crystal, symmetry, method, remark, bulk over shear modulus, longitudinal sound speed [km/s], transverse sound speed [km/s], mean sound speed [km/s], Debye temperature [K], minimum lattice thermal conductivity [W/(m K)]
Sn3MgTe4, "P4/mmm, #123", r2SCAN+rVV10, "metallic, and in good metals electrons carry most of the heat", 1.58, 3.79, 2.22, 2.46, 235, 0.47